formula & symmetry & method & result \\
\hline
Os4Si3Ge & R3 & SevenNet-0 (machine-learned potential) & volume of the unit cell (hexagonal axes) 336.3 Å³; number of formula units Z 3 \\
ordered CdS0.25Se0.75 & C2/m & r2SCAN & volume of the unit cell 357.9 Å³; number of atoms in the cell 16 \\
PtRhCe & Imma & r2SCAN & volume of the unit cell (12 atoms) 224.6 Å³; volume per atom 18.72 Å³ \\
BAl4As4Sb & I-4m2 & LAK & volume of the unit cell (20 atoms) 457.9 Å³ \\
InPt5 & P-62m & OFR2 & volume of the unit cell (Z = 1) 94.79 Å³; volume per atom 15.80 Å³ \\
LaSH & P-6m2 & LDA & volume of the unit cell (Z = 1) 51.70 Å³ \\
beta-Pd3Mg & - & PBEsol & volume of the unit cell (4 atoms) 59.59 Å³ \\
InGa3Al2As6 & Cm & WC & volume of the unit cell (24 atoms) 575.5 Å³ \\
B1 ZnO & - & LDA & volume of the unit cell (8 atoms) 74.31 Å³ \\
Cd2BiSbO6 & R-3 & MACE-MPA-0 (machine-learned potential) & volume of the unit cell (hexagonal axes) 424.7 Å³; number of formula units Z 3 \\
AlTaTiC & P-3m1 & PBEsol & volume of the unit cell 111.3 Å³; number of formula units Z 2; volume per atom 13.91 Å³ \\
Ta2TiC2 & C2/c & r2SCAN & volume of the unit cell (20 atoms) 253.4 Å³; volume per atom 12.67 Å³ \\
CdAs2O6 & P-31m & r2SCAN & volume of the unit cell 99.90 Å³; number of formula units Z 1; volume per atom 11.10 Å³ \\
GaBa2Ge & Amm2 & r2SCAN+rVV10 & volume of the unit cell 268.5 Å³; number of atoms in the cell 8 \\
WSiO4 & I41md & HSE12s & volume of the unit cell 221.5 Å³; number of formula units Z 4 \\
ErNi4Ag & F-43m & MACE-MPA-0 (machine-learned potential) & volume of the unit cell (Z = 4) 336.1 Å³ \\
Bi2La2OS4F & P-4m2 & r2SCAN & volume of the unit cell (10 atoms) 220.9 Å³ \\
stibnite-type Bi2S3 & - & r2SCAN+D3(BJ) & volume of the unit cell (20 atoms) 500.9 Å³ \\
Pt3SiGe4 & R3m & r2SCAN & volume of the unit cell (hexagonal axes) 467.1 Å³; number of formula units Z 3; volume per atom 19.46 Å³ \\
ErMoB3 & P21/m & r2SCAN & volume of the unit cell 112.9 Å³; number of formula units Z 2 \\
ZnPbSe2 & P63mc & r2SCAN & volume of the unit cell 238.3 Å³; number of atoms in the cell 8; volume per atom 29.78 Å³ \\
Ge3Te2Se & Cm & r2SCAN+D4 & volume of the unit cell 318.4 Å³; number of formula units Z 2 \\
WNb2CN2 & I4mm & r2SCAN & volume of the unit cell 130.7 Å³; number of formula units Z 2 \\
ScY2Si6 & P6/mmm & PBEsol & volume of the unit cell 161.7 Å³; number of formula units Z 1 \\
antifluorite Rb2O & - & PET-OMat (a learned potential that was trained on PBE), at its own relaxed structure and not DFT's & volume of the unit cell 323.4 Å³; number of formula units Z 4; volume per atom 26.95 Å³ \\
Ru2Ir & Immm & r2SCAN & volume of the unit cell 82.49 Å³; number of atoms in the cell 6 \\
SnHgAg2Se4 & Pmn21 & PBEsol & volume of the unit cell 437.9 Å³; number of atoms in the cell 16 \\
Rh2LaSi2P & I4/mmm & r2SCAN & volume of the unit cell (12 atoms) 230.1 Å³ \\
Na3H(OH)2 & C2/m & r2SCAN & volume of the unit cell 174.9 Å³; number of atoms in the cell 16 \\
PdHf2 & I4/mmm & PET-MAD-S 1.6 (machine-learned potential) & volume of the unit cell (6 atoms) 115.5 Å³; volume per atom 19.25 Å³ \\
Zr3HfCN3 & Pm-3m & LDA & volume of the unit cell (8 atoms) 93.76 Å³ \\
MoGe3 & Pm-3n & PBE & volume of the unit cell (Z = 2) 130.5 Å³ \\